DFT results

Calculations on CoAu3In4 (P-3m1) with HSE12s+SOC (remark: doubtful: the run may have ended in a false, metastable or unconverged electronic or spin state) yield a volume of the conventional unit cell (Z = 1) of 171.7 Å³.
With TM, we obtain for RuGa2 (Fddd) (remark: doubtful: the cell isn't fully relaxed) a volume of the conventional unit cell (Z = 8) of 333.6 Å³ and a volume per atom of 13.90 Å³.
Calculations on LiBiMgCl6 (R3) with r2SCAN+rVV10 yield a volume of the conventional unit cell (hexagonal axes) of 653.1 Å³ and a number of formula units Z of 3.
Calculations on GeC (Imm2) with r2SCAN+rVV10 yield a volume of the conventional unit cell (Z = 8) of 253.5 Å³.
With r2SCAN+rVV10, we obtain for Ti2O3(C4O4) (Cmmm) a volume of the conventional unit cell (26 atoms) of 321.4 Å³ and a volume per atom of 12.36 Å³.
Calculations on Nb4Ni (Fmmm) with PET-OMat-S (machine-learned potential) yield a volume of the conventional unit cell of 336.2 Å³ and a number of atoms in the cell of 20.
Calculations on GdPd2Si2 (Fmmm) with PBEsol yield a volume of the conventional unit cell of 335.9 Å³ and a number of atoms in the cell of 20.
With r2SCAN, we obtain for W2RuSi3 (R-3m) a volume of the conventional unit cell (hexagonal axes) of 237.2 Å³, a number of formula units Z of 3 and a volume per atom of 13.18 Å³.
With PET-OMat-S (machine-learned potential), we obtain for TaVN (P4/nmm) a volume of the conventional unit cell (6 atoms) of 70.54 Å³ and a volume per atom of 11.76 Å³.
Calculations on Ta4Ge3 (R3m) with PET-OMAD-S (machine-learned potential) yield a volume of the conventional unit cell (hexagonal axes, 21 atoms) of 352.4 Å³.
With PET-MAD-S 1.6 (machine-learned potential), we obtain for HgZn7Se4S4 (Pm) a volume of the conventional unit cell of 350.8 Å³ and a number of atoms in the cell of 16.
Calculations on HgPbSTe (P3m1) with LDA yield a volume of the conventional unit cell (4 atoms) of 126.3 Å³.
With PET-OMAD-S (machine-learned potential), we obtain for MgSbAlTe4 (I-4) a volume of the conventional unit cell (Z = 2) of 461.2 Å³.
With PBE, we obtain for TaNb2SiB (Cmcm) a volume of the conventional unit cell (20 atoms) of 299.0 Å³.
With rigid-ion Morse (force field), we obtain for SiO2 (P6_222) a volume of the conventional unit cell (9 atoms) of 124.6 Å³.
Calculations on PbCdSnS3 (P3m1) with r2SCAN+rVV10 yield a volume of the conventional unit cell of 140.5 Å³, a number of formula units Z of 1 and a volume per atom of 23.42 Å³.
With PBEsol, we obtain for TiMoN2 (P4/mmm) a volume of the conventional unit cell (Z = 1) of 38.37 Å³ and a volume per atom of 9.594 Å³.
Calculations on Fe2Cr3O12 (P2_1/c) with HISS (remark: not the ground state) yield a volume of the conventional unit cell of 995.4 Å³, a number of formula units Z of 4 and a volume per atom of 14.64 Å³.
With PET-OMAD-S (machine-learned potential), we obtain for In4PSb3 (Cm) a volume of the conventional unit cell (16 atoms) of 513.2 Å³ and a volume per atom of 32.08 Å³.
With optB86b-vdW, we obtain for Zr3Zn (Pmmm) a volume of the conventional unit cell of 80.83 Å³ and a number of atoms in the cell of 4.
With r2SCAN+D4, we obtain for 3R beta-CuCNS (R3m) a volume of the conventional unit cell (hexagonal axes, Z = 3) of 200.2 Å³.
Calculations on Sr2PdO3 (Immm) with PBEsol yield a volume of the conventional unit cell (Z = 2) of 177.2 Å³.
Calculations on HfZr3C2Si2 (Pm) with PBEsol yield a volume of the conventional unit cell (8 atoms) of 113.6 Å³ and a volume per atom of 14.20 Å³.
Calculations on GaAl5N5Sb (P3m1) with PET-OMat-S (machine-learned potential) yield a volume of the conventional unit cell (Z = 1) of 168.6 Å³.
With PBE, we obtain for Fe4CoB2As (I4/mcm) a volume of the conventional unit cell (Z = 4) of 320.0 Å³.
Calculations on PbHg2ZnTe4 (R3m) with r2SCAN yield a volume of the conventional unit cell (hexagonal axes, 24 atoms) of 871.6 Å³ and a volume per atom of 36.32 Å³.
Calculations on Ta2RuCo (P4/mmm) with PET-OMat-S (machine-learned potential) (remark: not the ground state) yield a volume of the conventional unit cell (4 atoms) of 61.14 Å³ and a volume per atom of 15.28 Å³.
Calculations on LiHf3N4 (Pm-3m) with r2SCAN yield a volume of the conventional unit cell (8 atoms) of 87.92 Å³.
With r2SCAN, we obtain for Y2InAl (Amm2) a volume of the conventional unit cell of 215.3 Å³ and a number of formula units Z of 2.
With PET-OMat-S+D3(BJ) (machine-learned potential), we obtain for In2ScGaAl2N6 (Cm) a volume of the conventional unit cell (24 atoms) of 308.6 Å³.
Calculations on Li6As2O6SeS (R3) with HSE06 yield a volume of the conventional unit cell (hexagonal axes, 48 atoms) of 704.1 Å³.
Calculations on Y8Ag2In (C2/m) with r2SCAN yield a volume of the conventional unit cell (22 atoms) of 636.0 Å³.